{"compound": "Pd₂PtZn₃", "space_group": "P4/mmm", "method": "r²SCAN", "density of electronic states at ε_F [per eV per atom]": 0.19}
{"compound": "Pd4Au3Zn", "space_group": "I4/mmm", "method": "r²SCAN", "density of electronic states at ε_F [per eV per atom]": 0.51}
{"compound": "ScMgGa₃", "space_group": "Cmcm", "method": "r²SCAN", "density of electronic states at ε_F [per eV per atom]": 0.26}
{"compound": "Ba₃CaZn₃", "space_group": "Cmcm", "method": "r²SCAN", "density of electronic states at ε_F [per eV per atom]": 0.91}
{"compound": "BiP₂O₆", "space_group": "Cmcm", "method": "r²SCAN", "density of electronic states at ε_F [per eV per atom]": 0.050}
{"compound": "Y₄IrAg₃", "space_group": "P4/mmm", "method": "r²SCAN", "density of electronic states at ε_F [per eV per atom]": 0.67}
{"compound": "Sc₃VFe₈", "space_group": "R3m", "method": "r²SCAN", "density of electronic states at ε_F [per eV per atom]": 0.48}
{"compound": "Ba2PdZn4Si3", "space_group": "P-4m2", "method": "r²SCAN", "density of electronic states at ε_F [per eV per atom]": 0.24}
{"compound": "LaPtCuSn₂", "space_group": "P4/nmm", "method": "r²SCAN", "density of electronic states at ε_F [per eV per atom]": 0.39}
{"compound": "Ti₂MnRu", "space_group": "Fm3̄m", "method": "r²SCAN", "density of electronic states at ε_F [per eV per atom]": 0.63}
{"compound": "La₁₂In₃Al", "space_group": "P4/mmm", "method": "r²SCAN", "density of electronic states at ε_F [per eV per atom]": 1.32}
{"compound": "TaMnRu2", "space_group": "Fm-3m", "method": "r²SCAN", "density of electronic states at ε_F [per eV per atom]": 0.81}
{"compound": "YAu₂Al₃", "space_group": "C2/m", "method": "r²SCAN", "density of electronic states at ε_F [per eV per atom]": 0.30}
{"compound": "Zn₆Sb", "space_group": "P4/mmm", "method": "r²SCAN", "density of electronic states at ε_F [per eV per atom]": 0.32}
{"compound": "MgSn₂Bi", "space_group": "P2₁/m", "method": "r²SCAN+rVV10", "density of electronic states at ε_F [per eV per atom]": 0.34}
{"compound": "AcZrAsO₂", "space_group": "Cmcm", "method": "r²SCAN", "density of electronic states at ε_F [per eV per atom]": 0.010}
{"compound": "Zr₆CO₂", "space_group": "P3̄1m", "method": "r²SCAN", "density of electronic states at ε_F [per eV per atom]": 0.82}
{"compound": "La₂AgO₄", "space_group": "I4/mmm", "method": "r²SCAN", "density of electronic states at ε_F [per eV per atom]": 0.078}
{"compound": "LaMg₆Sn₆", "space_group": "Immm", "method": "r²SCAN", "density of electronic states at ε_F [per eV per atom]": 0.34}
{"compound": "BaFe2Ga3", "space_group": "Cmcm", "method": "r²SCAN", "density of electronic states at ε_F [per eV per atom]": 0.55}
{"compound": "LaPd₂Sn₃", "space_group": "Pbcm", "method": "r²SCAN", "density of electronic states at ε_F [per eV per atom]": 0.37}
{"compound": "Sr₂CaAu₆", "space_group": "P6/mmm", "method": "r²SCAN", "density of electronic states at ε_F [per eV per atom]": 0.31}
{"compound": "Ti₃Zn₂O", "space_group": "P4₁32", "method": "r²SCAN", "density of electronic states at ε_F [per eV per atom]": 0.65}
{"compound": "Ni₂CuB₂", "space_group": "P4/mbm", "method": "r²SCAN", "density of electronic states at ε_F [per eV per atom]": 0.31}